At the r2SCAN level, Pd8Sn2P (space group C2/m) shows a reflectance (450 nm) of 51 %, a reflectance (550 nm) of 55 %, a reflectance (633 nm) of 57 % and a reflectance (650 nm) of 58 %.
According to r2SCAN, VCr3Al2 (space group P4mm) has a reflectance (450 nm) of 52 %, a reflectance (550 nm) of 51 %, a reflectance (633 nm) of 50 % and a reflectance (650 nm) of 51 %.